DFT results

La2NiSi (space group Pmc21) by DFT-r2SCAN → cell volume V 193.4 Å³, number of atoms in the cell 8
MnAu (space group Pm-3m, no. 221) by DFT-PBE → cell volume V (Z = 1) 32.74 Å³, volume per atom 16.37 Å³
Fe2PtPd (space group Pmmm, no. 47) by MACE-MPA-0 (machine-learned potential) → cell volume V 56.29 Å³, number of formula units Z 1
Sr2PtSe (space group R-3m) by PET-OMat-S+D3(BJ) (machine-learned potential) → cell volume V (hexagonal axes, 12 atoms) 349.3 Å³
ZnW2O6 (space group Cc, no. 9) by r2SCAN+U → cell volume V 852.5 Å³, number of formula units Z 8
CeAgGe (space group P6_3mc, no. 186) by DFT-r2SCAN → cell volume V (Z = 2) 138.9 Å³
Hf3FePd12 (space group P4/mmm, no. 123) by DFT-r2SCAN → cell volume V 247.2 Å³, number of formula units Z 1
YO2 (space group Amm2, no. 38) by MACE-MPA-0 (machine-learned potential) → cell volume V (Z = 4) 158.9 Å³
BeZn3Se4 (space group P-4m2, no. 115) by MACE-MPA-0+D3(BJ) (machine-learned potential) → cell volume V (8 atoms) 169.8 Å³
TaSn2PtSe8 (space group Pm, no. 6) by rVV10 → cell volume V (12 atoms) 309.0 Å³, volume per atom 25.75 Å³
Ce2CoIr3B4C2 (space group C222, no. 21) by DFT-r2SCAN → cell volume V (Z = 2) 295.2 Å³
ordered CdTe0.75S0.25 (space group Amm2, no. 38) by DFT-HSE06 (remark: doubtful: two programs disagree under PBEsol) → cell volume V 549.6 Å³, number of atoms in the cell 16, volume per atom 34.35 Å³
TaW (space group Cmmm, no. 65) by PET-OMAD-S (machine-learned potential) → cell volume V (4 atoms) 66.13 Å³, volume per atom 16.53 Å³
Al3BP4 (space group Cm, no. 8) by PET-OMat-S (machine-learned potential) → cell volume V 295.1 Å³, number of formula units Z 2
B1 hafnium(III) nitride by vdW-DF-cx → cell volume V 92.32 Å³, number of atoms in the cell 8
carbon dioxide (CO2) (space group P6_222, no. 180) by r2SCAN+D3(BJ) → cell volume V (9 atoms) 71.93 Å³
cubic germanium(II) telluride (space group Fm-3m, no. 225) by vdW-DF3-opt2 → cell volume V (8 atoms) 213.0 Å³
MgSnZn3O5 (space group Imm2, no. 44) by HISS → cell volume V (Z = 2) 258.6 Å³
GaAl2Sb3 (space group Imm2, no. 44) by r2SCAN+SOC → cell volume V 351.2 Å³, number of atoms in the cell 12, volume per atom 29.27 Å³
VZn2CdGa3 (space group C2/m, no. 12) by DFT (LDA) → cell volume V 222.1 Å³, number of formula units Z 2, volume per atom 15.86 Å³
Sr4N2HCl (space group R-3m, no. 166) by DFT-r2SCAN → cell volume V (hexagonal axes) 513.7 Å³, number of atoms in the cell 24
Y6Bi3TeSe2 (space group C2/m, no. 12) by DFT-PBEsol → cell volume V (Z = 2) 658.9 Å³
NaFePb2O6 (space group R3, no. 146) by MACE-MPA-0 (machine-learned potential) → cell volume V (hexagonal axes, Z = 3) 403.7 Å³
Ba4MgCdBi4 (space group Cm, no. 8) by DFT-PBEsol → cell volume V 773.8 Å³, number of formula units Z 2, volume per atom 38.69 Å³
body-centered cubic molybdenum by r2SCAN+D3(BJ)-ATM+SOC → cell volume V (2 atoms) 31.03 Å³
Mg4ZnCdO6 (space group C2/m) by SevenNet-0+D3(BJ) (machine-learned potential) → cell volume V (24 atoms) 243.2 Å³
NiCu2Zn (space group I-4m2, no. 119) by DFT-r2SCAN → cell volume V 92.16 Å³, number of formula units Z 2
bismuth iron oxide (BiFeO3) (space group R3m, no. 160) by DFT-PBE → cell volume V (hexagonal axes, 15 atoms) 199.5 Å³
InB3As2Sb2 (space group P-4m2, no. 115) by PET-MAD-S 1.6 (machine-learned potential) → cell volume V (Z = 1) 152.7 Å³, volume per atom 19.08 Å³
Ta3Ru4Al (space group Cmmm, no. 65) by DFT-PBEsol → cell volume V 238.0 Å³, number of formula units Z 2
A15 V3Al by CHGNet 0.3.0 (machine-learned potential) → cell volume V 111.4 Å³, number of formula units Z 2
PdPtGe2S6 (space group Cm, no. 8) by r2SCAN+rVV10 → cell volume V 428.8 Å³, number of atoms in the cell 20